Simulation summary

rhombohedral ScInS2 (#160) by r2SCAN => largest component of the Pockels tensor 25.0 pm/V, maximum n³r 856 pm/V, largest n³r divided by the dielectric constant along the field 6.83 pm/V